DFT results

| compound | symmetry | functional | result | experiment |
|---|---|---|---|---|
| lithium boron nitride | P-3m1, #164 | r2SCAN | density 1.38 g/cm³; cohesion energy 4.22 eV per atom | Li3BN2 (α, tetragonal, P42212): density = 1.75 g/cm³ (experimental density) |
| LiFe2F6 | P321 | r²SCAN+U | density 3.77 g/cm³; energy relative to the most stable decomposition products 28 meV atom⁻¹ | - |
| Rb2Ti3F14 | P-6, #174 | r²SCAN+U | density 2.92 g/cm³; energy relative to the most stable decomposition products 51 meV atom⁻¹ | - |
| tantalum dioxybromide | Cmcm, #63 | r²SCAN+rVV10 | density 7.11 g/cm³; energy relative to the most stable decomposition products -15 meV atom⁻¹; cohesion energy 6.41 eV per atom | - |
| CoMoCl5 | P-1, #2 | r²SCAN+rVV10 | density 3.41 g/cm³; cohesion energy 3.62 eV per atom | - |
| Sc3Rh2Ir | P-3m1, #164 | r2SCAN | density 8.91 g/cm³; energy relative to the most stable decomposition products 2 meV atom⁻¹; cohesion energy 6.11 eV per atom; DOS at the Fermi level 0.30 per eV per atom | - |
| silicon tetrafluoride | I-43m, #217 | r2SCAN | density 2.23 g/cm³; energy relative to the most stable decomposition products -3342 meV atom⁻¹; cohesion energy 5.02 eV per atom | density = 2.18 g/cm³ |
| Ni4O3F2 | P-3m1, #164 | PBE | density 5.46 g/cm³; energy relative to the most stable decomposition products 169 meV atom⁻¹; cohesion energy 4.37 eV per atom | - |